DFT results

| formula | space group | functional | thermopower S (undoped, T = 900 K) [μV K⁻¹] |
|---|---|---|---|
| CsAu3Se2 | P-3m1 | r²SCAN with spin–orbit coupling | -277 |